Computed values

rhombohedral MgCu9Sb2 in No. 166 by r²SCAN => Fermi-level density of states 0.25 per eV per atom
triclinic C10H10O5Pb in No. 2 by r2SCAN+rVV10 => C44 11.3 GPa, C55 9.1 GPa, C66 12.0 GPa, C14 -6.0 GPa, C15 -4.0 GPa, C16 1.9 GPa
orthorhombic ZrAl5 in No. 65 by r²SCAN => Vzz at the Zr nucleus -0.54 ×10²¹ V/m², quadrupole asymmetry parameter for zirconium 0.22, absolute value of eQV_zz/h at the zirconium nucleus 2.30 MHz, highest-frequency Zr NQR line 0.683 MHz
GeSiN2O in Cm, +1.5% biaxial strain in the (001) plane by r²SCAN => lattice parameter along the a axis 10.33 Å, lattice parameter b 3.023 Å, length of lattice vector c 4.747 Å, crystal density 3.666 g cm⁻³, mean nearest-neighbour (NN) spacing 1.702 Å, minimum first-shell coordination distance d_min of N 1.734 Å
tetragonal Sr2MgRh4Ga3 in No. 115 by r²SCAN => plasma frequency 3.14 eV, RMS Fermi velocity 4.60 ×10⁵ m/s, interconnect figure of merit ρλ 24.5 ×10⁻¹⁶ Ω m², plasma frequency along the direction where it is lowest 2.45 eV, largest intraband plasma frequency 3.43 eV, product of bulk resistivity and mean free path (ρ0λ) along the optimal axis 20.7 ×10⁻¹⁶ Ω m²
Cu2GeS2Se in Imm2 by r²SCAN => density of states within about 0.2 eV of the Fermi energy 0.038 states/eV per atom
hexagonal ZrNiAs in No. 194 by r²SCAN => number of 4p electrons per arsenic atom in filled states 3.9, occupied As 4p band center relative to the Fermi level -4.61 eV
monoclinic Sb2OSe2 in No. 12, holes by HSE06 with spin–orbit coupling => thermoelectric power at 600 K and a carrier density of 1e+18 cm⁻³ 746 μV K⁻¹, thermoelectric power at 600 K and a carrier density of 1e+19 cm⁻³ 548 μV K⁻¹, thermoelectric power at 600 K and a carrier density of 1e+20 cm⁻³ 350 μV K⁻¹, thermoelectric power at 600 K and a carrier density of 1e+21 cm⁻³ 158 μV K⁻¹
Sn3Pb3STe5 in Cm by PBEsol => crystal density 7.415 g cm⁻³, mean nearest-neighbour (NN) spacing 3.032 Å, lattice parameter along the a axis 23.00 Å, lattice parameter b 4.434 Å, length of lattice vector c 7.679 Å, lattice angle β of the conventional cell 109.5 degrees
rhombohedral Sr3Cd2P2Se2 in No. 166 by HSE06 => theoretical smallest direct band-gap energy Eg,dir 1.90 eV
tetragonal TiNi2Pt in No. 123, (001) in-plane biaxial strain of +1.5% by N12 => theoretical VBM–CBM gap 0.0 eV
monoclinic Mg3SeS2 in No. 9, electron transport by r2SCAN with spin–orbit coupling => thermoelectric power at 900 K and a carrier density of 1e+18 cm⁻³ -498 μV K⁻¹, thermoelectric power at 900 K and a carrier density of 1e+19 cm⁻³ -307 μV K⁻¹, thermoelectric power at 900 K and a carrier density of 1e+20 cm⁻³ -169 μV K⁻¹
hexagonal SmRhIn in No. 189 by r²SCAN => real dielectric function ε1(633 nm) 2.5, imaginary relative permittivity (2nk) at 633 nm 16
Mg3MnNi2 in Fd-3m by r²SCAN => single-axis rms displacement u_rms (Mg, 298 K) 0.093 Å, single-axis rms displacement u_rms (Mn, 298 K) 0.077 Å, single-axis rms displacement u_rms (Ni, 298 K) 0.080 Å
triclinic RbNaMnS3 in No. 2 by r2SCAN+rVV10 => net magnetization 0.5 μ_B/atom
RbKZnGe in Amm2, Ba substituting for K, 1 in 8 by HSEsol => theoretical largest gap near EF 0.368 eV, total magnetization of the cell 1 μB, largest local spin magnetic moment μ_spin 0.043 μB
hexagonal ScHBrCl in No. 187 by r2SCAN+rVV10 shifted to the HSE06 gap => lowest photon energy with direct absorption coefficient α_dir ≥ 1 μm⁻¹ 3.67 eV, theoretical onset energy in excess of the band gap Eg 0.01 eV, lowest photon energy with direct absorption coefficient α_dir ≥ 10 μm⁻¹ 4.09 eV, optical absorption coefficient for vertical transitions at a wavelength of 589 nm 0.00 per μm, theoretical maximum power conversion efficiency of a 0.5 μm thick solar cell from direct absorption 0.5 %
rhombohedral SrCuZn2 in No. 160 by r²SCAN => shortest Cu–Zn bond length 2.49 Å, NN Zn–Zn separation 2.54 Å, shortest Sr–Cu bond length 3.06 Å
tetragonal LaMgAgGe2 in No. 119 by r²SCAN => real dielectric function ε1(633 nm) 7.2, imaginary relative permittivity (2nk) at 633 nm 17
kesterite-type copper magnesium tin selenide, Sn on the Mg site (Sn_Mg), at the defect's most favorable μ limit by r2SCAN with HSE06 band edges (remark: further charges may be stable) => energy of defect formation with the Fermi level at the gap centre 0.63 eV
orthorhombic CaLaPtAu in No. 38 by r²SCAN => average interband ε₂ between 800 and 2500 nm 29
tetragonal YB4 (yttrium tetraboride) in No. 127 by r²SCAN => ħω_max 150 meV
Pb2MgWO6 in Pnma, at 300 K by r²SCAN => a-axis κph within one 100 nm crystallite 0.87 W/(m K), lattice thermal conductivity along the b axis within a single 100 nm grain 1.4 W/(m K), grain-interior phonon thermal conductivity parallel to c at 100 nm grain size 1.1 W/(m K)
Li4MgN3H3 in Imm2 by r²SCAN => volume 8 Å3/atom